Simulation summary

PrBi2O4Cl (P4/mmm, No. 123) was studied in r2SCAN, where its rms displacement along one axis at 298 K (Pr) equals 0.079 Å, its rms displacement along one axis at 298 K (Bi) equals 0.081 Å, its rms displacement along one axis at 298 K (O) equals 0.088 Å and its rms displacement along one axis at 298 K (Cl) equals 0.145 Å.
LiNi2P2 (I4/mmm) was studied in r2SCAN, where its rms displacement along one axis at 298 K (Li) equals 0.153 Å, its rms displacement along one axis at 298 K (Ni) equals 0.080 Å and its rms displacement along one axis at 298 K (P) equals 0.075 Å.
Within r2SCAN, Ti3InO (Cmcm, No. 63) is found to have a rms displacement along one axis at 298 K (Ti) of 0.070 Å, a rms displacement along one axis at 298 K (In) of 0.073 Å and a rms displacement along one axis at 298 K (O) of 0.074 Å.
Sr2CuO2Br2 (I4/mmm, No. 139) was studied in r²SCAN+rVV10, where its rms displacement along one axis at 298 K (Sr) equals 0.089 Å, its rms displacement along one axis at 298 K (Cu) equals 0.079 Å, its rms displacement along one axis at 298 K (O) equals 0.091 Å and its rms displacement along one axis at 298 K (Br) equals 0.103 Å.
Within r2SCAN, LaRhIn5 (P4/mmm, No. 123) is found to have a rms displacement along one axis at 298 K (La) of 0.075 Å, a rms displacement along one axis at 298 K (Rh) of 0.082 Å and a rms displacement along one axis at 298 K (In) of 0.101 Å.
TiPt8 (I4/mmm, No. 139) was studied in r2SCAN, where its rms displacement along one axis at 298 K (Ti) equals 0.070 Å and its rms displacement along one axis at 298 K (Pt) equals 0.064 Å.
ZnInGaS4 (I-4) was studied in r2SCAN, where its rms displacement along one axis at 298 K (Zn) equals 0.111 Å, its rms displacement along one axis at 298 K (In) equals 0.104 Å, its rms displacement along one axis at 298 K (Ga) equals 0.103 Å and its rms displacement along one axis at 298 K (S) equals 0.104 Å.
Within r2SCAN, gadolinium oxyselenide (P-3m1, No. 164) is found to have a rms displacement along one axis at 298 K (Gd) of 0.065 Å, a rms displacement along one axis at 298 K (O) of 0.076 Å and a rms displacement along one axis at 298 K (Se) of 0.074 Å.
BaSrMgAs2 (Cmc21, No. 36) was studied in r²SCAN+rVV10, where its rms displacement along one axis at 298 K (Ba) equals 0.114 Å, its rms displacement along one axis at 298 K (Sr) equals 0.101 Å, its rms displacement along one axis at 298 K (Mg) equals 0.105 Å and its rms displacement along one axis at 298 K (As) equals 0.099 Å.
Within r²SCAN+rVV10, Ba2OTe (Cmcm, No. 63) is found to have a rms displacement along one axis at 298 K (Ba) of 0.121 Å, a rms displacement along one axis at 298 K (O) of 0.115 Å and a rms displacement along one axis at 298 K (Te) of 0.120 Å.
bartelkeite (PbFeGe3O7(OH)2·H2O) was studied in r²SCAN+U, where its rms displacement along one axis at 298 K (Pb) equals 0.102 Å, its rms displacement along one axis at 298 K (Fe) equals 0.080 Å, its rms displacement along one axis at 298 K (Ge) equals 0.068 Å, its rms displacement along one axis at 298 K (O) equals 0.095 Å and its rms displacement along one axis at 298 K (H) equals 0.165 Å.
Within r2SCAN, Sr3P6O6N8 (P-3, No. 147) is found to have a rms displacement along one axis at 298 K (Sr) of 0.099 Å, a rms displacement along one axis at 298 K (P) of 0.062 Å, a rms displacement along one axis at 298 K (O) of 0.086 Å and a rms displacement along one axis at 298 K (N) of 0.078 Å.
K4CoO4 (P42/nmc, No. 137) was studied in r²SCAN+U, where its rms displacement along one axis at 298 K (K) equals 0.135 Å, its rms displacement along one axis at 298 K (Co) equals 0.098 Å and its rms displacement along one axis at 298 K (O) equals 0.130 Å.
2H-SnS2 (P-3m1) was studied in r²SCAN+rVV10, where its rms displacement along one axis at 298 K (Sn) equals 0.100 Å and its rms displacement along one axis at 298 K (S) equals 0.101 Å.
Within r2SCAN, AgSn4(PO4)6 (P-1, No. 2) is found to have a rms displacement along one axis at 298 K (Ag) of 0.108 Å, a rms displacement along one axis at 298 K (Sn) of 0.071 Å, a rms displacement along one axis at 298 K (P) of 0.074 Å and a rms displacement along one axis at 298 K (O) of 0.109 Å.
CdGeAsP (Cc, No. 9) was studied in r2SCAN, where its rms displacement along one axis at 298 K (Cd) equals 0.121 Å, its rms displacement along one axis at 298 K (Ge) equals 0.092 Å, its rms displacement along one axis at 298 K (As) equals 0.097 Å and its rms displacement along one axis at 298 K (P) equals 0.096 Å.